Computed values

Within r2SCAN meta-GGA, AgCuS (silver copper sulfide) (Cmcm, no. 63) is found to have a volume of the unit cell (12 atoms) of 220.0 Å³ and a volume per atom of 18.33 Å³.
In5MnPt6 (Immm, no. 71) was studied in HSE06 hybrid DFT, where its volume of the conventional unit cell equals 415.8 Å³, its number of formula units Z equals 2 and its volume per atom equals 17.33 Å³.
Within SevenNet-0 (machine-learned potential), BaAg2SiS3Se (Cm, no. 8) is found to have a volume of the unit cell (Z = 2) of 393.3 Å³ and a volume per atom of 24.58 Å³.
Within WC, Sr3PbH2 (Cmcm) is found to have a volume of the unit cell (Z = 4) of 637.0 Å³.